DFT results

compound & space group & case & functional & remark & result \\
\hline
Ag$_5$Au$_6$Ge & No. 71 & - & r²SCAN & - & 44 component of the elastic stiffness tensor in Voigt notation 34.9 GPa; 55 component of the elastic stiffness tensor in Voigt notation 21.9 GPa; 66 component of the elastic stiffness tensor in Voigt notation 35.6 GPa \\
Au$_2$O$_3$(110) deposited on tetragonal PbTiO$_3$(100) & - & - & r²SCAN+rVV10 & - & work of separation W$_{sep}$ 1.89 J m-2; closest atomic contact across the interface 1.84 Å; interface dipole (ID) 0.04 eV \\
Mg$_3$MnTa$_2$N$_6$ & No. 12 & - & r²SCAN & - & largest local spin moment inside an integration sphere 3.96 Bohr magnetons \\
interface of Al$_x$Ga$_{1-x}$As (x = 0.6875) with AlAs, (001) orientation, at the in-plane lattice constant of Al$_{0.6875}$Ga$_{0.3125}$As & - & - & HSE06+SOC & - & conduction band offset ΔE$_c$ (positive if lower in Al$_{0.6875}$Ga$_{0.3125}$As) -0.169 eV; valence band offset ΔE$_v$ (positive if lower in AlAs) 0.188 eV; calculated bandgap of Al$_{0.6875}$Ga$_{0.3125}$As 1.968 eV; calculated bandgap of AlAs 1.986 eV \\
Mg14GaSn & Amm2 & neutral Mg vacancy (site 6 of 7), 32-atom cell & HSEsol & - & DOS within ~0.4 eV of E$_F$ 0.334 states/eV per atom \\
TiMo & No. 65 & - & r²SCAN & - & rigidity modulus 42 GPa; Young's modulus 117 GPa \\
Y$_3$ZnTe & No. 12 & - & r²SCAN+rVV10 & - & ⟨q$_{Bader}$⟩(Y) 1.08 e; ⟨q$_{Bader}$⟩(Zn) -1.58 e; ⟨q$_{Bader}$⟩(Te) -1.67 e \\
LaOs$_4$B$_4$ & No. 86 & - & r²SCAN & - & principal component of the electric field gradient at the lanthanum site 15.4 ×10²¹ V/m²; EFG asymmetry parameter η at the La site 0.00; La quadrupolar coupling constant C$_Q$ (absolute value) 76.9 MHz; highest NQR transition frequency for La 16.5 MHz; principal component of the electric field gradient at the boron site 1.40 ×10²¹ V/m² \\
ZrTi$_2$Co$_9$ & No. 166 & - & r²SCAN & - & magnetisation μ$_{0M}$ 0.83 T; spin polarization of the density of states at the Fermi level -49 % \\
Ca$_3$ZnO$_4$ & No. 38 & - & HSE & - & density 3.087 g cm⁻³; average nearest-neighbor distance ⟨d$_{NN}$⟩ 2.123 Å; unit-cell edge length a 3.644 Å; length of lattice vector b 8.841 Å; unit cell dimension c 8.335 Å; mean distance between the calcium site and the 4 closest atoms 2.238 Å \\
MoCo2 & Cmcm & at 10 GPa & r²SCAN+rVV10+SOC & - & atomic volume 11.3 Å³/atom \\
aluminum antimonide (AlSb) & - & point defect Vac$_{\mathrm{Al}}$ & HSE & further charges may be stable & ZPL of the conduction-band-to-defect transition (initial charge state -1) 0.93 eV; d$_{FC}$ (electron capture, initial charge state -1) 0.20 eV; ⟨ħω⟩ (e⁻ capture, initial q = -1) 27 meV; lower bound on the HR factor for electron capture at charge -1 7.5; classical energy barrier to non-radiative electron capture by the defect in charge state -1 0.65 eV; luminescence peak if a centre of charge -1 captures an electron radiatively 0.72 eV \\